Simulation summary

compound, space group, functional, result
NbW₅, C2/m, PET-OMat-S (machine-learned potential), unit-cell volume 197.7 Å³; number of formula units Z 2; volume per atom 16.47 Å³
CaPt₄In₆, I-42m, r2SCAN meta-GGA, cell volume V 488.6 Å³; number of atoms in the cell 22
Cu₂GaSe₂I, I-4m2, r²SCAN+rVV10, cell volume (12 atoms) 277.7 Å³; volume per atom 23.14 Å³
Ta2Nb2C3Si, R3m, MACE-MPA-0 (machine-learned potential), volume of the conventional unit cell (hexagonal axes) 305.7 Å³; number of formula units Z 3
RbNaZnO2, C2/c, MACE-MPA-0 (machine-learned potential), unit cell volume 331.1 Å³; number of formula units Z 4; volume per atom 16.56 Å³
ScInN₂, Cm, PET-OMat-S (machine-learned potential), volume of the conventional unit cell 294.8 Å³; number of formula units Z 6; volume per atom 12.28 Å³
In6Al2N4As3P, Cm, r2SCAN meta-GGA, unit cell volume 699.1 Å³; number of atoms in the cell 32; volume per atom 21.85 Å³
CsTaSiSe₅, P-1, r²SCAN+rVV10, cell volume 455.5 Å³; number of formula units Z 2
Hf₃Ti₆CN₂, C2/m, r²SCAN+D3(BJ)-ATM+SOC, cell volume V (Z = 2) 357.4 Å³
SiOF2, Ama2, r2SCAN meta-GGA, unit cell volume 212.8 Å³; number of atoms in the cell 16; volume per atom 13.30 Å³
ZrGeSiO6, P2, rigid-ion Morse (force field), volume of the unit cell (Z = 1) 170.7 Å³
Fe₂CoPtB₄, Pm, MACE-MPA-0 (machine-learned potential), unit-cell volume 68.71 Å³; number of atoms in the cell 8